Q: What does DFT (r2SCAN) give for Na2SnTeO6 [P-31c]?
A: The mean Bader basin volume (Na) is 8.8 Å³, the mean Bader basin volume (Sn) is 9.9 Å³, the mean Bader basin volume (Te) is 8.8 Å³ and the mean Bader basin volume (O) is 16.0 Å³.

Q: What does DFT (r2SCAN) give for Ba2NBr [R-3m]?
A: The volume is 29.4 Å³/atom.

Task: estimate the r2SCAN and PBEsol+U result for YbBi2O4Br [P4/mmm].
Answer: static dielectric constant 22.3

Task: estimate the DFT (r2SCAN) result for Ba7In4 [P-6m2].
Answer: mean Bader charge (Ba) 0.96 e and mean Bader charge (In) -1.69 e

Q: What does DFT (r2SCAN) give for Ti4NiZn [P4/mmm]?
A: The absorption of a small sphere in water (400 to 700 nm) is 15 μm²/μm³ and the absorption of a small sphere in water (700 to 1350 nm) is 4.2 μm²/μm³.

Q: What does DFT (r2SCAN) give for Y5Rh3 [P4/ncc]?
A: The states at the Fermi level is 0.67 per eV per atom.

Task: estimate the G0W0+BSE result for GeSnO3 [R3m].
Answer: binding energy of the lowest direct exciton 0.486 eV, energy of the lowest bright exciton 4.084 eV and refractive index at 589 nm with excitons 2.128

Q: What does DFT (r2SCAN) give for BeGaAlSe4 [I-4] (+0.8% biaxial strain in the (001) plane)?
A: The lowest optical phonon at the zone centre (negative if imaginary) is 97.39 cm⁻¹.

Q: What does DFT (r2SCAN) give for La2CoNiC [P4/mmm]?
A: The states at the Fermi level is 0.48 per eV per atom.

Task: estimate the r2SCAN+rVV10 result for CuHgSeBr [Pmma].
Answer: electron density of states mass 0.36 m_e, effective density of conduction states at 300 K 5.4e+18 per cm³, distance to the next conduction band 0.65 eV, hole mass 1.8 m_e, hole density of states mass 2.4 m_e and effective density of valence states at 300 K 9.2e+19 per cm³

Task: estimate the hybrid DFT (HSE06) result for Pt2GaAsS2 [P21].
Answer: calculated band gap 0.28 eV

Task: estimate the DFT-LDA result for a (1 1 0)-oriented surface of BeZnS2 [I-42d] (7.2 Å film).
Answer: surface ionization energy 6.57 eV

Q: What does r2SCAN+rVV10 give for amorphous In-Sn-O (cation ratio In:Sn = 51:49) (remark: a learned potential made the glass)?
A: The harmonic heat capacity (500 K) is 0.427 J/(g K) and the harmonic heat capacity (600 K) is 0.440 J/(g K).

Task: estimate the PBEsol+SOC result for Ta5Mn4Fe [P4/mmm].
Answer: density of states within about 0.2 eV of the Fermi level 0.438 states/eV per atom, largest spin moment on one atom 0.886 μB and largest orbital moment on one atom, in size 0.036 μB

Q: What does DFT (PBEsol) give for a (1 0 1)-oriented surface of Sc2Cu2Sn [P4/mbm] (4.7 Å film)?
A: The surface energy is 1.57 J/m2.

Q: What does DFT (r2SCAN) give for ZrO2 [Pnma]?
A: The nearest neighbours (Zr–O) is 2.09 Å.

Task: estimate the DFT (r2SCAN) result for a (10-11)-oriented surface of BaSn2 [P-3m1] (terminated by Sn over Ba).
Answer: surface energy 0.55 J/m2

Task: estimate the r2SCAN+rVV10 result for K3La3HfSe8 [R-3m].
Answer: nearest neighbours (Hf–Se) 2.72 Å, nearest neighbours (La–Se) 2.98 Å and nearest neighbours (K–Se) 3.28 Å

Q: What does DFT (r2SCAN) give for SrCaCuGe3 [Fmmm]?
A: The elastic constant (C11) is 163 GPa, the elastic constant (C12) is 17.5 GPa, the elastic constant (C13) is 43.2 GPa, the elastic constant (C22) is 97.3 GPa, the elastic constant (C23) is 16.4 GPa and the elastic constant (C33) is 159 GPa.

Q: What does r2SCAN with spin–orbit coupling give for Ni5Rh2Pd2 [P-1]?
A: The magnetic anisotropy constant is 0.67 MJ/m³, the magnetic anisotropy energy is 0.067 meV per magnetic atom, the magnetic anisotropy field is 2.4 T, the magnetic hardness parameter is 1.32, the bound on the energy product is 96 kJ/m³ and the spin magnetisation is 0.70 T.

Task: estimate the DFT (r2SCAN) result for ordered Hf0.25Zr0.75O2 [P1].
Answer: highest polar longitudinal frequency 791 cm-1

Task: estimate the DFT (r2SCAN) result for HfZrRuRh [F-43m].
Answer: nearest neighbours (Hf–Rh) 2.82 Å, nearest neighbours (Hf–Ru) 2.82 Å and nearest neighbours (Zr–Ru) 2.82 Å

Task: estimate the DFT (r2SCAN) result for Ca3LaP2N [Immm].
Answer: energy above hull 60 meV/atom, cohesive energy 4.46 eV/atom and density 3.32 g/cm³

Experiment gives B2S3 (P21/c) a formation enthalpy of -60.3 kcal/mol (298.15 K, crystalline).
Q: What does r2SCAN+D3 give for B2S3-I?
A: The formation energy is -0.48 eV/atom.